crystal, symmetry, method, result
NaHf2(AsO4)3, R-3c, r2SCAN, energy separation between the two highest valence bands 0.00 eV
Tc(CO)3(OH)·H2O, I-4, HSE06, calculated E_g (direct) 4.20 eV; calculated SOC-corrected band gap 4.17 eV
La6P3TeS2, C2/m, r2SCAN+rVV10, V/N 27.9 Å³/atom
Sr2Y2CP2, P63/mmc, r2SCAN, V/N 27.3 Å³/atom